Simulation summary

compound	space group	functional	result
PtRh	R-3m, rhombohedral	DFT-PBEsol	unit cell volume (hexagonal axes) 85.57 Å³; number of atoms in the cell 6
MoBaF₆	R-3, rhombohedral	DFT (r2SCAN)	unit cell volume (hexagonal axes, 24 atoms) 564.2 Å³
Sc2ZrAlSi	P4/mmm	PET-OMAD-S (machine-learned potential)	unit cell volume 117.1 Å³; number of atoms in the cell 5
WZrLi₂O₆	R3, rhombohedral	DFT-PBEsol	unit cell volume (hexagonal axes, 30 atoms) 321.4 Å³
Ta2Ru3In	P4/mmm	hybrid DFT (HSE06)	unit cell volume 94.82 Å³; number of formula units Z 1
Co₁₇Zr₂	R-3m, rhombohedral	DFT (r2SCAN)	unit cell volume (hexagonal axes, Z = 3) 686.9 Å³; volume per atom 12.05 Å³
Co₅TaMg₂B₂	P4/mbm, tetragonal	DFT (r2SCAN)	unit cell volume (Z = 2) 222.8 Å³
MoNb	Pm-3m, cubic	AM05	unit cell volume 32.67 Å³; number of formula units Z 1; volume per atom 16.33 Å³